DFT results

Calculations on Ni5CuAl6 (Cmmm) with r2SCAN meta-GGA yield a modulus of elasticity in shear of 82.5 GPa, an E-modulus of 213 GPa, a Poisson coefficient of 0.29, a density of 6.03 g cm⁻³, a B of 170 GPa and an A^U of 1.8.
Calculations on n-type conduction in monoclinic La$_{3}$AuO$_{6}$ (P2/m) with r2SCAN + SOC yield a thermopower S with 1e+18 carriers/cm³ at 600 K of -657 μV K⁻¹, a thermopower S with 1e+19 carriers/cm³ at 600 K of -459 μV K⁻¹, a thermopower S with 1e+20 carriers/cm³ at 600 K of -265 μV K⁻¹ and a thermopower S with 1e+21 carriers/cm³ at 600 K of -94 μV K⁻¹.
Calculations on Na2CaCuBr5 (Cmc21) with HSE06 hybrid DFT yield a theoretical smallest direct gap of 3.64 eV and a theoretical band gap in the presence of spin-orbit coupling of 3.63 eV.
Calculations on tetragonal Ag$_{2}$CdO$_{4}$ (I4$_{1}$/a) with r2SCAN meta-GGA (remark: without LO-TO splitting) yield a highest optical phonon frequency at Γ of 612 cm-1.
Calculations on a film of KPrO$_{2}$(10$\bar{1}$4) [R$\bar{3}$m] on RbNdO$_{2}$(10$\bar{1}$4) [R$\bar{3}$m] with r2SCAN+rVV10 yield a W$_{sep}$ of 1.41 J/m2, a closest atomic contact across the interface of 2.42 angstrom and an interfacial dipole shift of 0.369 eV.
Calculations on tetragonal Y$_{2}$MgSe$_{3}$ (I4/mmm) with r2SCAN meta-GGA yield an incompressibility of 77 GPa.
Calculations on B5N3Sb2 (Imm2) with DFT (PBEsol) yield an incompressibility of 85 GPa.
With r2SCAN+rVV10, we obtain for rhombohedral Ga$_{4}$AlAs$_{5}$ (R3m) an incompressibility of 76 GPa.
With HSEsol, we obtain for orthorhombic Ta$_{5}$W (Cmmm) a cell volume per atom of 17.3 Å³/atom.
With r2SCAN+U+rVV10, we obtain for tetragonal Cu$_{2}$MnBr$_{4}$ (I$\bar{4}$2m) a cell volume per atom of 25.2 Å³/atom.
Calculations on tetragonal BaAg$_{2}$Te$_{2}$ (I4/mmm) with r2SCAN+rVV10 yield an n-type DOS effective mass of 0.74 m0, a CB effective density of states at room temperature of 1.6e+19 cm^-3, an energy separation between the two lowest conduction bands of 0.52 eV, an effective mass of holes of 0.75 m0, an effective hole mass for density of states calculations of 4.2 m0 and an effective density of states in the valence band at room temperature of 2.2e+20 cm^-3.
With r2SCAN meta-GGA, we obtain for monoclinic Y$_{2}$Ti$_{4}$O$_{11}$ (C2/c) a ΔE$_{hull}$ of 3 meV atom⁻¹, an atomisation energy per atom of 6.96 eV per atom and a density of 4.57 g cm⁻³.